DFT results

| formula | symmetry | case | theory | remark | result |
|---|---|---|---|---|---|
| Mo2SeS3 | #156 | antisite selenium on the molybdenum sublattice, Wyckoff position 1b at (1/3, 2/3, 0.49) | DD-RSH-CAM | - | donor level (+/0) above E_v 0.08 eV; donor ionization energy (+/0) 1.12 eV; acceptor ionization energy (0/-) 0.81 eV; acceptor level (0/-) below E_c 0.39 eV |
| Ag2BeSiS4 | #82 | silver-site vacancy, Wyckoff 2c, x = 0, y = 0.5, z = 0.25 | DD-RSH-CAM | further charges may be stable | transition level (+/-) above E_v 0.42 eV; transition level (+/-) below E_c 3.51 eV |
| Sr2AlGeP | P21/m | P on Ge's site | r2SCAN+rVV10 with HSE06 band edges | - | donor level (+/0) above E_v 0.67 eV; donor ionization energy (+/0) 0.02 eV |
| M'-type yttrium tantalate | - | tantalum-site vacancy | r2SCAN with HSE06 band edges | - | triple donor level (3+/2+) above E_v 0.24 eV; triple donor level (3+/2+) below E_c 5.43 eV; acceptor ionization energy (0/-) 2.22 eV; acceptor level (0/-) below E_c 3.46 eV; transition level (-/5-) above E_v 2.71 eV; transition level (-/5-) below E_c 2.96 eV |